Calculated properties

Ti2NbGa (space group Cmcm) by r2SCAN → volume of the conventional unit cell (Z = 4) 261.9 Å³, volume per atom 16.37 Å³
PbSn4Se5 (space group I4/mmm) by PET-OMat-S (machine-learned potential) → volume of the conventional unit cell (20 atoms) 565.4 Å³
MgPdCd (space group P63/mmc) by r2SCAN → unit cell volume 104.6 Å³, number of formula units Z 2
HfTi2Ru3Al6 (space group Imm2) by PET-MAD-S 1.6 (machine-learned potential) → cell volume V (Z = 2) 357.0 Å³
α-MgH2 (space group P42/mnm) by PET-MAD (a learned potential that was trained on r2SCAN), at its own relaxed structure and not DFT's → unit-cell volume 59.94 Å³, number of formula units Z 2
zinc-blende CdS (space group F-43m) by LDA → unit cell volume (Z = 4) 192.5 Å³
Mg6Cu6Be (space group R-3m) by r2SCAN → cell volume V (hexagonal axes) 575.6 Å³, number of atoms in the cell 39
In2ScGaO6 (space group R3) by PBE → unit-cell volume (hexagonal axes) 361.8 Å³, number of atoms in the cell 30